According to DFT-r2SCAN, Ga$_{2}$InAu$_{2}$ [P6$_{3}$/mmc, No. 194] has an absolute value of the nuclear quadrupole coupling constant of gallium of 11.0 MHz and a highest-frequency Ga NQR line of 5.48 MHz.
According to DFT-r2SCAN, Ga$_{6}$Mg$_{2}$Ba [Immm, No. 71] has an absolute value of the nuclear quadrupole coupling constant of magnesium of 4.24 MHz and a highest-frequency Mg NQR line of 1.26 MHz.
According to DFT-r2SCAN, Sr3RuN3 [P63/m] has an absolute value of the nuclear quadrupole coupling constant of ruthenium of 41.3 MHz, a highest-frequency Ru NQR line of 12.4 MHz, a principal EFG component V$_{zz}$ at the N site of -0.29 ×10²¹ V/m², an asymmetry parameter of the electric field gradient at N of 0.16, an absolute value of the nuclear quadrupole coupling constant of nitrogen of 0.142 MHz and a highest-frequency N NQR line of 0.112 MHz.
At the r2SCAN+rVV10 level, RbInCl2F2 [P4/mmm] shows an absolute value of the nuclear quadrupole coupling constant of indium of 57.4 MHz, a highest-frequency In NQR line of 9.57 MHz, a principal EFG component V$_{zz}$ at the Cl site of 10.8 ×10²¹ V/m², an asymmetry parameter of the electric field gradient at Cl of 0.00, an absolute value of the nuclear quadrupole coupling constant of chlorine of 21.4 MHz and a highest-frequency Cl NQR line of 10.7 MHz.